First-principles data

Within r2SCAN meta-GGA, ScVB₃ (space group #63) is found to have a cell volume V of 191.2 Å³, a number of formula units Z of 4 and a volume per atom of 9.560 Å³.
LuBiO3 (space group R-3) was studied in r2SCAN meta-GGA, where its unit cell volume (hexagonal axes) equals 446.4 Å³ and its number of formula units Z equals 6.
Within r2SCAN meta-GGA, Na₂AgBi (space group #63) is found to have a cell volume of 438.4 Å³ and a number of formula units Z of 4.
Within RPBE, lanthanum copper oxytelluride (space group #129) is found to have a unit-cell volume of 171.5 Å³ and a number of atoms in the cell of 8.
Sc2CO (space group R-3m) was studied in r2SCAN+rVV10, where its unit cell volume (hexagonal axes, 12 atoms) equals 142.6 Å³.
Within HSE06 hybrid DFT, B₂SbAs (space group #122) is found to have a volume of the unit cell of 249.4 Å³, a number of atoms in the cell of 16 and a volume per atom of 15.59 Å³.
LiZnAlAs2 (space group P-4m2) was studied in HSE06 hybrid DFT, where its cell volume V equals 97.20 Å³ and its number of formula units Z equals 1.
B6NP2As3 (space group P3m1) was studied in r2SCAN meta-GGA, where its unit cell volume (12 atoms) equals 141.4 Å³.
MnNi₂Ga₃ (space group #123) was studied in DFT (PBEsol), where its unit cell volume (6 atoms) equals 72.67 Å³.
ReFePtNi (space group #47) was studied in SevenNet-l3i5 (machine-learned potential) (remark: not the ground state; doubtful: it relaxed to a cell whose proportions differ from the given one's by over 8%), where its volume of the unit cell equals 52.14 Å³ and its number of atoms in the cell equals 4.
Ag₃LiS₂ (space group #166) was studied in SCAN+rVV10, where its conventional cell volume (hexagonal axes) equals 414.6 Å³ and its number of atoms in the cell equals 18.
Within r2SCAN+D4, SbTe₂ (space group #12) is found to have a volume of the conventional unit cell of 403.9 Å³ and a number of atoms in the cell of 12.
Mn₂SnTiO₆ (space group #146) was studied in DFT (PBEsol), where its conventional cell volume (hexagonal axes, Z = 3) equals 336.6 Å³ and its volume per atom equals 11.22 Å³.
Sb₈Te₃ (space group #12) was studied in rev-vdW-DF2, where its cell volume equals 699.4 Å³ and its number of atoms in the cell equals 22.
ZrTiVN₃ (space group #156) was studied in PET-OMAD-S (machine-learned potential), where its cell volume V equals 58.86 Å³ and its number of formula units Z equals 1.
CoCu (space group #194) was studied in BLYP, where its unit cell volume (Z = 2) equals 47.39 Å³ and its volume per atom equals 11.85 Å³.
Ca2TeSe (space group P63/mmc) was studied in r2SCAN+rVV10, where its volume of the conventional unit cell equals 231.0 Å³ and its number of formula units Z equals 2.
Within revTPSS, rutile GeO2 (space group P42/mnm) is found to have a unit cell volume (Z = 2) of 56.05 Å³.
barium diiodide (space group #225) was studied in r2SCAN+rVV10, where its conventional cell volume equals 560.8 Å³ and its number of atoms in the cell equals 12.
SrBeUN₃ (space group #11) was studied in r2SCAN meta-GGA, where its cell volume V equals 174.0 Å³ and its number of formula units Z equals 2.
Within r2SCAN+rVV10, NiSn (space group #194) is found to have a unit cell volume of 67.21 Å³ and a number of formula units Z of 2.
In₂Ga₂Se₃Te (space group #6) was studied in rVV10, where its cell volume (16 atoms) equals 474.1 Å³.
Within r2SCAN+U, Li₅Mn₃F₁₂ (space group #2) is found to have a volume of the conventional unit cell of 207.6 Å³ and a number of atoms in the cell of 20.
Within r2SCAN meta-GGA, Cd3HgTe4 (space group Amm2) is found to have a unit-cell volume of 565.4 Å³ and a number of formula units Z of 2.